| compound | symmetry | case | method | ΔE_f [eV] |
|---|---|---|---|---|
| Na3CuAg2As2 | C2/m | neutral Ag vacancy, Ag-rich | r2SCAN | 0.9 |
| CaCu4In | No. 216 | neutral nitrogen interstitial (N_{i}), 24-atom cell, from the pure elements | PET-MAD-S 1.6 (machine-learned potential) | 0.8 |
| yavapaiite-type SrGe(PO4)2 | No. 12 | neutral phosphorus-site vacancy (VP), P-rich | r2SCAN | 12.7 |
| Zr4CuP | No. 124 | neutral zirconium antisite on the copper site (ZrCu), 24-atom cell, from the pure elements | PBEsol | 1.1 |
| Li2Al2VO5 | P2/c | neutral V vacancy, V-rich | r2SCAN+U | 0.1 |
| infinite-layer LaNiO2 | - | neutral nickel-site vacancy (VNi), Ni-rich | r2SCAN+U | -0.4 |
| TiRu3P2 | No. 26 | neutral ruthenium-site vacancy (VRu) (site 2 of 3), 24-atom cell, from the pure elements | r2SCAN | 2.0 |
| Mo2Ga2C | No. 194 | neutral carbon-site vacancy (VC), C-rich | r2SCAN | 1.0 |